Calculated properties

Compound & Space group & Theory & Remark & Result & experimental value \\
\hline
Sr3Sn5 & #63 & r²SCAN & - & density ρ 5.60 g/cc; decomposition energy (negative if stable) 22 meV/atom; cohesive energy 3.34 eV atom⁻¹; density of states at the Fermi energy 0.40 per eV per atom & - \\
Ba3IrO5 & I4/mmm & r²SCAN & - & density ρ 6.32 g/cc; decomposition energy (negative if stable) 81 meV/atom; cohesive energy 5.26 eV atom⁻¹ & - \\
BaTcSiO5 & #58 & r²SCAN & - & density ρ 5.24 g/cc; decomposition energy (negative if stable) 62 meV/atom; cohesive energy 5.99 eV atom⁻¹ & - \\
NaLaMgWO6 & C2/m & r²SCAN & - & density ρ 6.44 g/cc; decomposition energy (negative if stable) -22 meV/atom; cohesive energy 6.08 eV atom⁻¹ & - \\
amorphous Si0.5Li0.25Sr0.25O1.38 & - & r2SCAN+rVV10 & a learned potential made the glass & density ρ 3.106 g/cc; modulus of elasticity 67.734 GPa; cation coordination number (mean) 4.729; mean bond distance 2.060 Å; formation energy per atom -3.009 eV atom⁻¹ & - \\
hexavanadium tridecaoxide (V6O13) & #12 & HSE06 & - & density ρ 3.95 g/cc; decomposition energy (negative if stable) 30 meV/atom & density = 3.9 g/cm³ (monoclinic) \\
MoO2Br2 & Cc & r2SCAN+D4 & - & density ρ 4.21 g/cc; decomposition energy (negative if stable) -38 meV/atom & - \\
Ta5Re3 & #229 & r²SCAN & - & density ρ 18.39 g/cc; decomposition energy (negative if stable) 44 meV/atom; cohesive energy 8.20 eV atom⁻¹; density of states at the Fermi energy 0.30 per eV per atom & - \\